Computed values

TiReSi in #189 by r²SCAN+DMFT at 600 K with a fixed double counting => magnetic-ion contribution to the states at the poorer edge of the DMFT gap (0 if there is no gap or a wide band sets it) 0.00 %
Fe7Co8Sn in #166 by r²SCAN+DMFT at 600 K with a fixed double counting => magnetic-ion contribution to the states at the poorer edge of the DMFT gap (0 if there is no gap or a wide band sets it) 0.00 %, DMFT lasting moment m averaged over the Fe sites 2.48 μ_B
CuV2S4 in #216, double counting: fixed, kelvin: 600 by PBEsol+DMFT at 600 K with a fixed double counting => magnetic-ion contribution to the states at the poorer edge of the DMFT gap (0 if there is no gap or a wide band sets it) 0.00 %
VAl3C3 in #194, double counting: fixed, bands: r2scan, kelvin: 600 by r²SCAN+DMFT at 600 K with a fixed double counting => magnetic-ion contribution to the states at the poorer edge of the DMFT gap (0 if there is no gap or a wide band sets it) 0.00 %
Hf6Fe16Si7 in #225 by PBEsol+DMFT at 600 K with a fixed double counting => magnetic-ion contribution to the states at the poorer edge of the DMFT gap (0 if there is no gap or a wide band sets it) 0.00 %
YCoGe in #62, double counting: fixed, bands: pbesol, kelvin: 600 by PBEsol+DMFT at 600 K with a fixed double counting => magnetic-ion contribution to the states at the poorer edge of the DMFT gap (0 if there is no gap or a wide band sets it) 0.00 %
TiW6Fe in #166, double counting: fixed, bands: r2scan, kelvin: 600 by r²SCAN+DMFT at 600 K with a fixed double counting => magnetic-ion contribution to the states at the poorer edge of the DMFT gap (0 if there is no gap or a wide band sets it) 0.00 %
α′-FeCo, double counting: fixed, bands: pbesol, kelvin: 600 by PBEsol+DMFT at 600 K with a fixed double counting => magnetic-ion contribution to the states at the poorer edge of the DMFT gap (0 if there is no gap or a wide band sets it) 0.00 %, DMFT lasting moment m averaged over the Fe sites 2.40 μ_B
Mn2TaSi in #225, double counting: fixed, bands: pbesol, kelvin: 600 by PBEsol+DMFT at 600 K with a fixed double counting => magnetic-ion contribution to the states at the poorer edge of the DMFT gap (0 if there is no gap or a wide band sets it) 0.00 %
L12 Ni3Pd, double counting: fixed, kelvin: 600 by PBEsol+DMFT at 600 K with a fixed double counting => magnetic-ion contribution to the states at the poorer edge of the DMFT gap (0 if there is no gap or a wide band sets it) 0.00 %
Fe2AsP in #11, double counting: fixed, kelvin: 600 by PBEsol+DMFT at 600 K with a fixed double counting => magnetic-ion contribution to the states at the poorer edge of the DMFT gap (0 if there is no gap or a wide band sets it) 0.00 %
NaMn3Se6 in P-3m1 by r²SCAN+DMFT at 600 K with a fixed double counting => magnetic-ion contribution to the states at the poorer edge of the DMFT gap (0 if there is no gap or a wide band sets it) 0.00 %
RuIr2O6 in P42/mnm, double counting: following, bands: pbesol, kelvin: 600 by PBEsol+DMFT at 600 K => magnetic-ion contribution to the states at the poorer edge of the DMFT gap (0 if there is no gap or a wide band sets it) 0.00 %, quasi-particle weight from dynamical mean-field theory 0.84
CoPdGa3 in #156, double counting: fixed, bands: pbesol, kelvin: 600 by PBEsol+DMFT at 600 K with a fixed double counting => magnetic-ion contribution to the states at the poorer edge of the DMFT gap (0 if there is no gap or a wide band sets it) 0.00 %
Mn3Co4Ge in #139, u: 5.0, j: 0.61, double counting: fixed, bands: r2scan, kelvin: 480 by r²SCAN+DMFT at 480 K with U = 5 eV, J = 0.61 eV and a fixed double counting => magnetic-ion contribution to the states at the poorer edge of the DMFT gap (0 if there is no gap or a wide band sets it) 0.00 %
calcium nickel nitride in #131, double counting: following, kelvin: 600 by r²SCAN+DMFT at 600 K => magnetic-ion contribution to the states at the poorer edge of the DMFT gap (0 if there is no gap or a wide band sets it) 0.00 %
InV4Te8 in F-43m by r²SCAN+DMFT at 600 K with a fixed double counting => magnetic-ion contribution to the states at the poorer edge of the DMFT gap (0 if there is no gap or a wide band sets it) 0.00 %
YCoSn in #62, double counting: fixed, bands: pbesol, kelvin: 600 by PBEsol+DMFT at 600 K with a fixed double counting => magnetic-ion contribution to the states at the poorer edge of the DMFT gap (0 if there is no gap or a wide band sets it) 0.00 %
Pd2Te in #62 by PBEsol+DMFT at 600 K with a fixed double counting => magnetic-ion contribution to the states at the poorer edge of the DMFT gap (0 if there is no gap or a wide band sets it) 0.00 %
TaFe in R-3m by PBEsol+DMFT at 600 K with a fixed double counting => magnetic-ion contribution to the states at the poorer edge of the DMFT gap (0 if there is no gap or a wide band sets it) 0.00 %
FeRh4Al5 in P4/mmm by PBEsol+DMFT at 600 K with a fixed double counting => magnetic-ion contribution to the states at the poorer edge of the DMFT gap (0 if there is no gap or a wide band sets it) 0.00 %
VMn in #221, j: 0.95, double counting: fixed, bands: pbesol, kelvin: 600 by PBEsol+DMFT at 600 K with J = 0.95 eV and a fixed double counting => magnetic-ion contribution to the states at the poorer edge of the DMFT gap (0 if there is no gap or a wide band sets it) 0.00 %
Ca3Ni4B4N3 in I4/mmm by r²SCAN+DMFT at 600 K with a fixed double counting => magnetic-ion contribution to the states at the poorer edge of the DMFT gap (0 if there is no gap or a wide band sets it) 0.00 %
ZrTiNi2H6 in #38 by PBEsol+DMFT at 600 K with a fixed double counting => magnetic-ion contribution to the states at the poorer edge of the DMFT gap (0 if there is no gap or a wide band sets it) 0.00 %
TbFe4Al8 in #139 by r²SCAN+DMFT at 600 K with a fixed double counting (remark: 4f levels left out) => magnetic-ion contribution to the states at the poorer edge of the DMFT gap (0 if there is no gap or a wide band sets it) 0.00 %
ThMnSi2 in #63, double counting: fixed, bands: r2scan, kelvin: 600 by r²SCAN+DMFT at 600 K with a fixed double counting => magnetic-ion contribution to the states at the poorer edge of the DMFT gap (0 if there is no gap or a wide band sets it) 0.00 %
Ta3Mn3C in I41md, double counting: fixed, bands: pbesol, kelvin: 600 by PBEsol+DMFT at 600 K with a fixed double counting => magnetic-ion contribution to the states at the poorer edge of the DMFT gap (0 if there is no gap or a wide band sets it) 0.00 %
Lu3Ru in Pnma by r²SCAN+DMFT at 600 K with a fixed double counting => magnetic-ion contribution to the states at the poorer edge of the DMFT gap (0 if there is no gap or a wide band sets it) 0.00 %
Gd2Mo2O7 in Fd-3m, u: 3.8, j: 0.0, double counting: following, bands: r2scan, kelvin: 600 by r²SCAN+DMFT at 600 K with U = 3.8 eV and J = 0 eV => magnetic-ion contribution to the states at the poorer edge of the DMFT gap (0 if there is no gap or a wide band sets it) 0.00 %
ScZr2NbFe8 in #160, u: 6.2, double counting: fixed, bands: r2scan, kelvin: 600 by r²SCAN+DMFT at 600 K with U = 6.2 eV and a fixed double counting => magnetic-ion contribution to the states at the poorer edge of the DMFT gap (0 if there is no gap or a wide band sets it) 0.00 %
Mn2FeSn3 in Cmmm by r²SCAN+DMFT at 600 K with a fixed double counting => magnetic-ion contribution to the states at the poorer edge of the DMFT gap (0 if there is no gap or a wide band sets it) 0.00 %, DMFT lasting moment m averaged over the Mn sites 2.77 μ_B
Sr2IrN2 in #139 by PBEsol+DMFT at 600 K => magnetic-ion contribution to the states at the poorer edge of the DMFT gap (0 if there is no gap or a wide band sets it) 0.00 %